Calculated properties

* ScCu5 [F-43m]: r2SCAN (remark: metallic, and in good metals electrons carry most of the heat) electronic heat conductivity λe at 300 K by the Wiedemann–Franz–Lorenz law 29 W/m·K, K/μ 2.71, P-wave velocity VP 5.15 km s⁻¹, transverse sound velocity 2.56 km s⁻¹, vm 2.88 km s⁻¹, Debye temperature (ΘD) 363 K, theoretical minimum κL 1.0 W/m·K
* LaY2Al9 [R-3m]: r2SCAN (remark: metallic, and in good metals electrons carry most of the heat) electronic heat conductivity λe at 300 K by the Wiedemann–Franz–Lorenz law 22 W/m·K, K/μ 1.76, P-wave velocity VP 6.08 km s⁻¹, transverse sound velocity 3.45 km s⁻¹, vm 3.84 km s⁻¹, Debye temperature (ΘD) 421 K, theoretical minimum κL 0.98 W/m·K
* SrPtZn [P-6m2]: r2SCAN (remark: metallic, and in good metals electrons carry most of the heat) electronic heat conductivity λe at 300 K by the Wiedemann–Franz–Lorenz law 65 W/m·K, K/μ 2.68, P-wave velocity VP 3.46 km s⁻¹, transverse sound velocity 1.73 km s⁻¹, vm 1.94 km s⁻¹, Debye temperature (ΘD) 201 K, theoretical minimum κL 0.47 W/m·K
* TaPd2Zn [P4/mmm]: r2SCAN (remark: metallic, and in good metals electrons carry most of the heat) electronic heat conductivity λe at 300 K by the Wiedemann–Franz–Lorenz law 63 W/m·K, K/μ 2.50, P-wave velocity VP 4.77 km s⁻¹, transverse sound velocity 2.44 km s⁻¹, vm 2.73 km s⁻¹, Debye temperature (ΘD) 330 K, theoretical minimum κL 0.88 W/m·K